According to GGA-PBE, L10 NiCu has an average electron speed at the Fermi level of 2.795 10⁵ m/s.

At the r²SCAN level, Na2SrTa2O7 (I4/mmm) shows a ρ of 6.31 g/cm^3 and a cohesive energy Ec of 6.27 eV per atom.